Within PBE+D3(BJ), a freestanding sheet of As2Te3 in C2/m (2-layer) is found to have a cleavage energy of 0.62 J/m².

A freestanding sheet of α-SnO in P4/nmm (1L nanosheet) was studied in PBE+D3(BJ), where its cleavage energy equals 0.56 J/m².

Within r²SCAN+D3(BJ), a freestanding sheet of WSeS in C2/m (3-layer) is found to have a cleavage energy of 0.47 J/m².

Within PET-OMAD-S+D3(BJ) (machine-learned potential), a sheet of 3R-MoSSe in R3m (2 layers) is found to have a cleavage energy of 0.93 J/m².

A sheet of Tl2O in R-3m (4 layers) was studied in PBE+D3(BJ), where its cleavage energy equals 0.42 J/m².

Within PBE+D3(BJ), a sheet of SnSSe in Cm (2 layers) is found to have a cleavage energy of 0.34 J/m².

Within rVV10, a freestanding sheet of 2H-WTe2 (4-layer) is found to have a cleavage energy of 0.47 J/m².

A freestanding sheet of Bi2Sb2S3Te3 in C2/m (2-layer) was studied in optB88-vdW, where its cleavage energy equals 0.34 J/m².

A freestanding sheet of Ta2PdSe6 in C2/m (1L nanosheet) was studied in r²SCAN+D3(BJ), where its cleavage energy equals 0.42 J/m².

Within PET-OMAD-S+D3(BJ) (machine-learned potential), a freestanding sheet of InGaSeTe in P3m1 (3-layer) is found to have a cleavage energy of 0.60 J/m².

A freestanding sheet of Hf2S3Se in Cm (2-layer) was studied in PET-OMAD-S+D3(BJ) (machine-learned potential), where its cleavage energy equals 0.70 J/m².

Within SevenNet-0+D3(BJ) (machine-learned potential), a sheet of Sb2S3 in C2/m (2 layers) is found to have a cleavage energy of 0.38 J/m².

Within r²SCAN+rVV10, a freestanding sheet of 3R graphite (C) (2-layer) is found to have a cleavage energy of 0.40 J/m².

A freestanding sheet of Zn2PBr in R3m (1L nanosheet) was studied in LDA, where its cleavage energy equals 0.20 J/m².

A freestanding sheet of HfSSe in P3m1 (3-layer) was studied in SevenNet-0+D3(BJ) (machine-learned potential), where its cleavage energy equals 0.46 J/m².

A sheet of NbSSe in P-3m1 (3 layers) was studied in PBE+D3(BJ), where its cleavage energy equals 0.56 J/m².

Within LDA, a freestanding sheet of Zn3SiSe in P3m1 (2-layer) is found to have a cleavage energy of 0.46 J/m².

A freestanding sheet of SiS2 in P4_2/nmc (1L nanosheet) was studied in r²SCAN+D3(BJ), where its cleavage energy equals 0.29 J/m².

Within rev-vdW-DF2, a freestanding sheet of Hf2TiS6 in C2/m (2-layer) is found to have a cleavage energy of 0.35 J/m².

A freestanding sheet of HfSTe in P3m1 (4-layer) was studied in rev-vdW-DF2, where its cleavage energy equals 0.40 J/m².

A freestanding sheet of W2S3Te in Pmc2_1 (2-layer) was studied in r²SCAN+D3(BJ), where its cleavage energy equals 0.52 J/m².

A freestanding sheet of In5GaSe6 in Cm (1L nanosheet) was studied in PBE+D3(BJ), where its cleavage energy equals 0.30 J/m².

A sheet of PbSn3O4 in Amm2 (2 layers) was studied in LDA, where its cleavage energy equals 0.51 J/m².

Within MACE-MPA-0+D3(BJ) (machine-learned potential), a freestanding sheet of PbO in Pmn2_1 (2-layer) (remark: doubtful) is found to have a cleavage energy of 0.53 J/m².